Computed values

When Sc$_6$P$_4$SeS (#5) is calculated with PBEsol, the density of states within about 0.4 eV of the Fermi level is 0.298 states/eV per atom.

When ZnCoCr$_4$O$_8$ (#216) is calculated with r2SCAN+U, the rms displacement along one axis at 0 K (Zn) is 0.039 Å, the rms displacement along one axis at 0 K (Co) is 0.039 Å, the rms displacement along one axis at 0 K (Cr) is 0.035 Å and the rms displacement along one axis at 0 K (O) is 0.050 Å.

We ran r²SCAN on YRh$_3$Zn$_2$ (#191) and found that its field gradient Vzz (Y) is 1.26 ×10²¹ V/m², its field gradient's asymmetry (Y) is 0.00, its field gradient Vzz (Rh) is 7.73 ×10²¹ V/m², its field gradient's asymmetry (Rh) is 0.89, its field gradient Vzz (Zn) is -7.16 ×10²¹ V/m² and its field gradient's asymmetry (Zn) is 0.00.

When Rh$_3$Ir$_2$Pd (#123) is calculated with r²SCAN, the interband ε2 (0.5 eV) is 256, the interband ε2 (0.75 eV) is 123, the interband ε2 (1 eV) is 72, the interband ε2 (1.25 eV) is 51, the interband ε2 (1.5 eV) is 44 and the interband ε2 (2 eV) is 32.

When Tl$_2$CaThSe$_4$ (#10) is calculated with r2SCAN+rVV10, the mean Bader charge (Tl) is 0.56 e, the mean Bader charge (Ca) is 1.49 e, the mean Bader charge (Th) is 2.22 e and the mean Bader charge (Se) is -1.21 e.

We ran r2SCAN+rVV10 on SnSbSe (#166) and found that its field gradient Vzz (Se) is -11.3 ×10²¹ V/m² and its field gradient's asymmetry (Se) is 0.00.

When KNaMnSi4O10 (P-1) is calculated with r2SCAN+U and HSE06, the electronic permittivity is 2.37, the ionic permittivity is 3.67, the refractive index is 1.54, the birefringence is 0.020, the reflectance below the gap is 0.045 and the electronic polarisability is 17.8 Å³ per formula unit. Experimentally, KNaMnSi4O10 (P-1) has a refractive index of 1.54 (manaksite, least principal value, white light).

We ran r²SCAN on Mg$_2$ZrCu (#99) and found that its magnetic moment is 0.20 μB per atom.

We ran r2SCAN+rVV10 on RuIr$_2$O$_7$ (#14) and found that its magnetic moment is 0.00 μB per atom.

We ran r²SCAN on Sc2WN4 (P2/c) and found that its density is 6.46 g/cm³ and its cohesive energy is 6.30 eV/atom.

We ran r2SCAN+rVV10 on Ba6Ge2ON (Fm-3m) and found that its interband ε2 (0.5 eV) is 7.4, its interband ε2 (0.75 eV) is 3.0, its interband ε2 (1 eV) is 1.3, its interband ε2 (1.25 eV) is 3.6, its interband ε2 (1.5 eV) is 5.2 and its interband ε2 (2 eV) is 7.1.

When Sn2Ge2SSe3 (R3m) (+1.5% uniaxial strain along [11-20]) is calculated with MACE-MPA-0 (machine-learned potential) (remark: doubtful: it relaxed to a cell whose proportions differ from the given one's by over 8%), the lowest optical phonon at the zone centre (negative if imaginary) is 33.92 cm⁻¹.

We ran r²SCAN on HfMnPt$_2$ (#123) and found that its reflectance (450 nm) is 51 %, its reflectance (550 nm) is 51 %, its reflectance (633 nm) is 54 % and its reflectance (650 nm) is 54 %.

When Sn$_2$GeO$_6$ (#62) is calculated with r2SCAN+rVV10, the formation energy is -1.75 eV per atom.

We ran r2SCAN+rVV10 on CdIn$_4$P$_4$Se(11$\bar{2}$0) (#160) (top layer CdIn$_4$P$_4$Se, then CdIn$_4$P$_4$Se) and found that its tensile surface stress averaged over directions is 0.5 N/m.

We ran PBEsol+DMFT on H$_2$Mn$_2$O$_3$ (#164) (constrained to the H$_2$Zn$_2$O$_3$ lattice) and found that its largest lasting moment of a d shell in the paramagnet is 4.840 μB and its largest instantaneous moment of a d shell is 4.855 μB.

We ran r2SCAN+rVV10 on the TiSe$_2$/GeSe monolayer contact and found that its unrelaxed work of separation is 0.334 J/m², its spacing is 3.28 Å, its work function of the contact is 5.51 eV and its change of vacuum level on adding the sheet is -0.431 eV.

We ran r²SCAN on Sr2Cu2TeSF2 (P4mm) and found that its bulk modulus is 65 GPa.

When USAs (P4/nmm) is calculated with r²SCAN (remark: doubtful; without LO-TO splitting), the highest zone-center phonon is 256 cm⁻¹.

When SnGe$_3$Se$_4$ (#6) is calculated with HSE06, the electronic permittivity is 13.0, the refractive index is 3.61, the birefringence is 0.214, the reflectance below the gap is 0.321 and the electronic polarisability is 37.5 Å³ per formula unit.

We ran r2SCAN+rVV10 on Ba$_2$GeSe$_4$ (#11) and found that its distance to the next valence band is 0.13 eV.

We ran r²SCAN on VAlO$_3$ (#148) and found that its lowest optical phonon at the zone centre (negative if imaginary) is 245.2 cm⁻¹.

We ran r²SCAN on Ge$_3$Pb$_3$C$_2$ (#160) and found that its formation energy is 0.55 eV per atom.

When MgGa$_2$Ge$_2$ (#164) is calculated with r²SCAN (remark: metallic, and in good metals electrons carry most of the heat), the bulk over shear modulus is 3.90, the longitudinal sound speed is 3.93 km/s, the transverse sound speed is 1.72 km/s, the mean sound speed is 1.94 km/s, the Debye temperature is 213 K and the minimum lattice thermal conductivity is 0.56 W/(m K).